Computed values

When bilayer HfNBr is calculated with r²SCAN+rVV10 (remark: this method failed a lab check: normal stiffness), the normal stiffness is 52.1 GPa/nm. We ran r²SCAN+rVV10 on TiNBr (2L) (remark: this method failed a lab check: normal stiffness) and found that its normal stiffness is 43.1 GPa/nm. When ZrTe2 (2L) is calculated with r²SCAN+rVV10, the normal stiffness is 57.5 GPa/nm, the shear stiffness is 21.6 GPa/nm and the gap between the layers' outermost nuclei is 3.21 Å.